K2MgZrMo4O16 (C2/m, no. 12); r2SCAN shifted to the HSE06 gap; refractive index at 589 nm for light polarized along b: 1.87; n (E ∥ c, λ = 589 nm): 1.88; refractive index at 589 nm normal to the bc plane: 1.92
AuInTe2 (Pccm), sheet, 4 layers; PET-OMat-S+D3(BJ) (machine-learned potential); energy of cleavage: 0.44 J/m²
TiMnGa2 (P4/mmm); r2SCAN + SOC; m_orb(Ti) for M ∥ c: -0.002 Bohr magnetons; Ti orbital magnetic moment (spin quantization axis along a): -0.005 Bohr magnetons
NaMgZnAlS4 (I-4); r²SCAN; bulk modulus K: 57 GPa